formula  symmetry  functional  color coordinate L*  redness (a*)  colour coordinate b*  chroma (C*_ab)
tetragonal Cu2Ag5  I4/mmm  DFT (r2SCAN)  93  3  15  15
monoclinic Y6Si2PSe3  C2/m  DFT (r2SCAN)  64  2  3  4
Y3ZnIn2  P4/mmm  DFT (r2SCAN)  81  1  -2  2
cubic BaPdGa  P2_13  DFT (r2SCAN)  79  -5  9  10